First-principles data

r²SCAN gives Ti3GaC2 (P63/mmc) a heat capacity C_p at 300 K of 115.2 J/(mol K), a heat capacity per unit mass at 300 K of 0.486 kJ/(kg K) and a molar electronic heat capacity C_e of 1.2 J/(mol K).
r²SCAN predicts that tetragonal Nb3B2 (P4/mbm) has a heat capacity C_p at 300 K of 100.0 J/(mol K), a heat capacity per unit mass at 300 K of 0.333 kJ/(kg K) and a molar electronic heat capacity C_e of 1.0 J/(mol K).
r²SCAN predicts that rhombohedral CuGeAsSe (R3m) has a heat capacity C_p at 300 K of 95.2 J/(mol K), a heat capacity per unit mass at 300 K of 0.329 kJ/(kg K) and a molar electronic heat capacity C_e of 0.4 J/(mol K).
r²SCAN gives cubic ordered Hf0.75Ti0.25N (Pm-3m) a heat capacity C_p at 300 K of 40.4 J/(mol K), a heat capacity per unit mass at 300 K of 0.253 kJ/(kg K) and a molar electronic heat capacity C_e of 0.4 J/(mol K).
r²SCAN predicts that chromium aluminum carbide MAX phase (Cr2AlC) (P6_3/mmc) has a heat capacity C_p at 300 K of 80.0 J/(mol K), a heat capacity per unit mass at 300 K of 0.560 kJ/(kg K) and a molar electronic heat capacity C_e of 1.2 J/(mol K). Experimentally, it has a heat capacity of 84 J/(mol K) (ceramic, 298 K).
r²SCAN gives tetragonal pentaniobium trisilicide (Nb5Si3) (I4/mcm) a heat capacity C_p at 300 K of 178.4 J/(mol K), a heat capacity per unit mass at 300 K of 0.325 kJ/(kg K) and a molar electronic heat capacity C_e of 2.4 J/(mol K). Experiment gives Nb5Si3 (I4/mcm) a heat capacity of 43.349 cal/(mol K) (298 K).
r²SCAN predicts that D03 Fe3Co (Fm-3m) has a heat capacity C_p at 300 K of 92.4 J/(mol K), a heat capacity per unit mass at 300 K of 0.408 kJ/(kg K) and a molar electronic heat capacity C_e of 1.2 J/(mol K).
r²SCAN gives monoclinic Ni3PtSi4 (P2_1/m) a heat capacity C_p at 300 K of 180.0 J/(mol K), a heat capacity per unit mass at 300 K of 0.373 kJ/(kg K) and a molar electronic heat capacity C_e of 1.6 J/(mol K).
r²SCAN gives orthorhombic ZrCuSi (Pnma) a heat capacity C_p at 300 K of 69.6 J/(mol K), a heat capacity per unit mass at 300 K of 0.381 kJ/(kg K) and a molar electronic heat capacity C_e of 0.9 J/(mol K).
r²SCAN predicts that FeB-type zirconium monogermanide (ZrGe) has a heat capacity C_p at 300 K of 47.8 J/(mol K), a heat capacity per unit mass at 300 K of 0.292 kJ/(kg K) and a molar electronic heat capacity C_e of 0.4 J/(mol K).